tetragonal Cu2OSe (#122)
functional: PBEsol+DMFT
electronic heat capacity coefficient γ: 3.520 mJ/(mol K²)

tetragonal Ti2GeO6 (#141)
functional: r2SCAN, harmonic
ratio of the lowest phonon gap's upper edge to its lower (1 if there is no gap) by r2SCAN: 1
zero-point energy by r2SCAN: 76.4 meV per atom
vibrational entropy at 298 K by r2SCAN: 141.3 J/(mol K)